According to r2SCAN, the A-site-ordered perovskite CaCu₃Mn₄O₁₂(110) surface (2 O termination above O) has an average surface energy of the two slab faces of 1.41 J/m2 and an average isotropic surface stress (positive = tensile) of 1.2 N/m. According to r2SCAN+U, the (001) surface of Ca2FeMoO6 (P21/c) (ending in 2 O over FeMo and, on the other side, ending in Ca2O2 over 2 O) has an average surface energy of the two slab faces of 1.19 J/m2, an offset of occupied surface levels above the VB edge of 0.18 eV and an average isotropic surface stress (positive = tensile) of 1.0 N/m. According to r2SCAN, the Pt₇Zn₁₂(100) surface (Pbam) (Zn termination above 2 Zn and, on the other side, Zn termination above 3 Zn) has an average surface energy of the two slab faces of 1.20 J/m2 and an average isotropic surface stress (positive = tensile) of 2.1 N/m. According to r2SCAN, the Ca₄Ir₈As₇(10-1) surface (P2₁/m) (a half layer of As termination above As, Ir, Ca, Ir, Ir, 2 As, Ir, Ir, Ca, Ir, As, 2 As and Ca and, on the other side, a half layer of As termination above CaIr) has an average surface energy of the two slab faces of 1.05 J/m2 and an average isotropic surface stress (positive = tensile) of 0.2 N/m. According to r2SCAN, the (001) surface of MgPdSi (P21/c) (ending in half a plane of Pd over Mg and, on the other side, ending in half a plane of Pd over Pd) has an average surface energy of the two slab faces of 1.39 J/m2 and an average isotropic surface stress (positive = tensile) of 1.3 N/m. According to r2SCAN, the (0001) surface of Zr6FeSb2 (P-62m) (ending in Zr3Sb2 over Zr3Fe and, on the other side, ending in Zr3Fe over Zr3Sb2) has an average surface energy of the two slab faces of 1.72 J/m2 and an average isotropic surface stress (positive = tensile) of 0.6 N/m. According to r2SCAN, the Zr₄SiC₃(0001) surface (P6₃/mmc) (Zr termination above C and, on the other side, Si termination above Zr) has an average surface energy of the two slab faces of 2.24 J/m2 and an average isotropic surface stress (positive = tensile) of -0.6 N/m. According to r2SCAN+rVV10, the Ba₃Sb₄(101) surface (Fdd2) (Sb termination above Sb and Ba and, on the other side, Sb termination above Sb and 2 Ba) has an average surface energy of the two slab faces of 0.58 J/m2 and an average isotropic surface stress (positive = tensile) of 0.3 N/m. According to r2SCAN, the (001) surface of Fe5Ni7 (C2/m) (ending in FeNi2 over Fe2Ni and, on the other side, ending in FeNi2 over FeNi2 and Fe2Ni) has an average surface energy of the two slab faces of 2.47 J/m2 and an average isotropic surface stress (positive = tensile) of 2.4 N/m. At the r2SCAN level, the (001) surface of Mn3Au11 (C2/m) (ending in half a plane of Au over Au, Mn, Au, Au, Au, Au, Mn, Au, Au, Au and Mn and, on the other side, ending in half a plane of Au over Au, Au, Mn, Au, Au, Au and Mn) shows an average surface energy of the two slab faces of 1.19 J/m2 and an average isotropic surface stress (positive = tensile) of 1.0 N/m. At the r2SCAN level, the InP₃O₉(31-2) surface (Cc) (InO₂ termination above O and, on the other side, O termination above O and O) shows an average surface energy of the two slab faces of 1.18 J/m2 and an average isotropic surface stress (positive = tensile) of 0.1 N/m. According to r2SCAN, the D03 TaW₃(111) surface (Ta termination above W and, on the other side, W termination above W and W) has an average surface energy of the two slab faces of 3.81 J/m2 and an average isotropic surface stress (positive = tensile) of 2.7 N/m. At the r2SCAN level, the EuCu₄Al₈(110) surface (I4/mmm) (2 Al termination above 2 Al and 2 Cu and, on the other side, EuCu₂ termination above 2 Al) shows an average surface energy of the two slab faces of 1.36 J/m2 and an average isotropic surface stress (positive = tensile) of 1.5 N/m. At the r2SCAN level, the Co₂₁Ge₂B₆(111) surface (Fm-3m) (Co termination above 7 Co and, on the other side, Ge termination above 3 B) shows an average surface energy of the two slab faces of 2.28 J/m2 and an average isotropic surface stress (positive = tensile) of 2.9 N/m. According to r2SCAN, the (100) surface of CaMgNi4 (F-43m) (ending in half a plane of Ni over Mg and, on the other side, ending in half a plane of Ni over Ca) has an average surface energy of the two slab faces of 1.55 J/m2 and an average isotropic surface stress (positive = tensile) of 1.6 N/m. According to r2SCAN, the (0001) surface of FeTa3S6 (P6322) (ending in Fe over 3 S and, on the other side, ending in 3 S over 3 Ta) has an average surface energy of the two slab faces of 0.68 J/m2 and an average isotropic surface stress (positive = tensile) of -0.4 N/m.